First-principles data

formula, symmetry, theory, remark, result
AlVO₃, P1̄, r²SCAN+U, -, largest atomic moment 1.49 μB; magnetisation 0.00 T; lead of parallel spins over the best other order -25 meV per magnetic atom
VMnCo4Si2, R-3m, DFT-r2SCAN, -, largest atomic moment 3.27 μB; magnetisation 1.05 T; size of the spin polarisation at Fermi level 100 %; lead of parallel spins over the best other order 54 meV per magnetic atom
AgMnF₆, P1̄, DFT-r2SCAN, the magnetic order is undecided, largest atomic moment 2.37 μB; magnetisation 0.23 T; lead of parallel spins over the best other order -31 meV per magnetic atom
U₄Ru₇B₆, Im3̄m, DFT-r2SCAN, -, largest atomic moment 0.81 μB; magnetisation 0.14 T; size of the spin polarisation at Fermi level 17 %; lead of parallel spins over the best other order 30 meV per magnetic atom